{"formula": "Li2ZnBr4", "sg": "Pmn21", "case": "wavelength: 1550", "xc": "crystal optics for second-harmonic generation (r2SCAN+rVV10's bands, shifted to HSE06's gap)", "walk-off angle along the optimal phase-matching direction at 1550 nm [°]": 0.2, "1550 nm birefringence": 0.014, "minimum phase-matchable second-harmonic wavelength λSH [nm]": 732}